## La₆UO₁₂ (R3̄)
DFT (PBEsol) results
volume of the unit cell (hexagonal axes, 57 atoms): 926.2 Å³

## BaCoTe₂O₈ (C2/m)
r2SCAN+U results
unit cell volume: 391.7 Å³
number of atoms in the cell: 24

## ordered Al₀.₅Ga₀.₅P (Pmn2₁)
PBEsol+D3(BJ) results
unit-cell volume (8 atoms): 169.1 Å³

## YThN2 (P4/mmm)
DFT (r2SCAN) results
unit cell volume (Z = 1): 64.44 Å³

## Rb2Cr3O6 (P-31m)
r2SCAN+U results
unit cell volume: 150.3 Å³
number of formula units Z: 1

## LaCdZn2P3 (P63mc)
DFT (PBEsol) results
conventional cell volume (14 atoms): 295.4 Å³
volume per atom: 21.10 Å³

## Ir₅Cd (P4/mmm)
PET-OMat-S (machine-learned potential) results
unit cell volume: 92.06 Å³
number of atoms in the cell: 6

## hexagonal WC (P-6m2)
DFT (PBEsol) results
volume of the unit cell: 20.58 Å³
number of atoms in the cell: 2

## rutile-type iron dioxide
r2SCANh results
volume of the unit cell (Z = 2): 59.70 Å³

## Sc2GaAlN4 (Imm2)
DFT (PBEsol) results
unit-cell volume: 325.9 Å³
number of formula units Z: 4
volume per atom: 10.18 Å³

## copper(II) dichromate (C2/c)
r2SCAN+U results
volume of the conventional unit cell: 623.6 Å³
number of formula units Z: 4

## HfMnSi₂ (Pbam)
DFT (r2SCAN) results
cell volume (48 atoms): 689.8 Å³
volume per atom: 14.37 Å³

## CdZnO2 (P4/mmm)
PET-OMat-S (machine-learned potential) results
cell volume V: 48.62 Å³
number of atoms in the cell: 4

## TaW₆Mo (R3̄m)
DFT (r2SCAN) results
unit-cell volume (hexagonal axes, 24 atoms): 387.4 Å³

## NiPd₅ (Cmmm)
EAM (force field) results
volume of the unit cell (12 atoms): 171.0 Å³

## CsRb₂Ag₃AsP (R3m)
DFT (LDA) results
cell volume (hexagonal axes, 24 atoms): 655.8 Å³

## Ni₉InSb₂ (P3̄m1)
r2SCAN+rVV10 results
unit cell volume (12 atoms): 148.8 Å³

## LiHg₂TlO₄ (I4̄2m)
SevenNet-0+D3(BJ) (machine-learned potential) results
conventional cell volume (Z = 2): 252.4 Å³

## Pd₂HfGa (Fm3̄m)
RPBE results
volume of the unit cell: 272.3 Å³
number of atoms in the cell: 16

## Ni₆Au₂Sn₉Pb₃ (Pm)
DFT (r2SCAN) results
cell volume V: 411.0 Å³
number of formula units Z: 1
volume per atom: 20.55 Å³

## HgGaSSe (P6₃mc)
rev-vdW-DF2 results
cell volume: 191.0 Å³
number of formula units Z: 2

## Ta₂V₂CN (P3̄m1)
PET-MAD-S 1.6 (machine-learned potential) results
conventional cell volume (6 atoms): 73.08 Å³

## Ge₂Sc₂S₅ (P3̄m1)
DFT (LDA) results
unit cell volume: 174.3 Å³
number of formula units Z: 1

## HfMo₂Si₃C₆ (P3m1)
DFT (PBEsol) results
volume of the conventional unit cell: 142.5 Å³
number of atoms in the cell: 12
volume per atom: 11.88 Å³

## Sn3SiO8 (Immm)
DFT (PBEsol) results
unit cell volume: 265.9 Å³
number of atoms in the cell: 24

## ScGaN2 (R-3m)
LAK results
cell volume (hexagonal axes): 127.8 Å³
number of formula units Z: 3

## ScCo₂CSi (Fmm2)
DFT (PBEsol) results
unit cell volume (Z = 4): 217.9 Å³

## zinc silicon nitride (P6̄m2)
PBE+D3(BJ) results
cell volume V: 46.11 Å³
number of formula units Z: 1

## Ba3Zr2S7 (I4/mmm)
SevenNet-l3i5 (machine-learned potential) results
volume of the conventional unit cell (Z = 2): 657.1 Å³
volume per atom: 27.38 Å³

## CdB₂ (P6/mmm)
SevenNet-0 (machine-learned potential) results
remark: doubtful: it relaxed to a cell whose proportions differ from the given one's by over 8%
volume of the unit cell (3 atoms): 33.36 Å³

## Nb4TaC3N2 (Amm2)
PET-MAD-S 1.6 (machine-learned potential) results
unit cell volume: 226.5 Å³
number of atoms in the cell: 20
volume per atom: 11.33 Å³

## Fe₂CoCu (Pmmm)
MACE-MPA-0 (machine-learned potential) results
volume of the unit cell: 46.78 Å³
number of formula units Z: 1